DFT results

## Cs2Hg2NiBr8 (P-1)
HSE06 hybrid DFT results
calculated band gap: 2.7 eV

## ScCuZn4 (Pmma)
r2SCAN meta-GGA results
calculated band gap: 0.0 eV